Simulation summary

Ni (space group Fm-3m) by r2SCAN meta-GGA -> longitudinal speed of sound 6.30 km/s, transverse speed of sound 3.45 km/s, Debye temperature 517 K; vs measured: longitudinal speed of sound = 5700 m/s (293 K), transverse speed of sound = 3 km/s (approximate), Debye temperature = 440 K (calorimetric, fit at T near theta/2)
crystalline HfTi in contact with a-HfO2 by r²SCAN with HSE06 band edges (remark: a learned potential made the glass; doubtful) -> hole barrier 4.51 eV
Y5Pd4Si6 (100) (space group Immm), Y5Pd4Si6-terminated, with Y5Pd4Si6 beneath by r2SCAN meta-GGA -> surface energy 1.79 J/m2
Sn3Ge3Se2Te4 (space group Cm), P = 6 GPa by rVV10 -> lowest optical phonon at the zone centre (negative if imaginary) 46.66 cm⁻¹
W3Te4Se2 (space group P-6m2) by r²SCAN+rVV10 -> distance to the next valence band 0.04 eV
Ba8ZrTi7O24 (space group I4mm) by r2SCAN meta-GGA -> electron density of states mass 1.7 m_e, effective density of conduction states at 300 K 5.3e+19 per cm³, distance to the next conduction band 0.29 eV, hole mass 1.7 m_e, hole density of states mass 3.4 m_e, effective density of valence states at 300 K 1.6e+20 per cm³
BaAg9In2 (space group R-3m) by r2SCAN meta-GGA -> states at the Fermi level per eV per atom of its element (Ba 5d) 0.73, states at the Fermi level per eV per atom of its element (Ag 4d) 0.044, states at the Fermi level per eV per atom of its element (In 5s) 0.093, states at the Fermi level per eV per atom of its element (In 5p) 0.73
3R-TaS2 (space group R3m), (0001) biaxial strain, ε_∥ = +2%, ε_⊥ = 0 by HSE06+D3(BJ) -> computed band gap 0.00 eV